DFT results

## Cs2SnBr4Cl2 (No. 12)
r²SCAN+rVV10 results
cell volume: 598.5 Å³
number of atoms in the cell: 18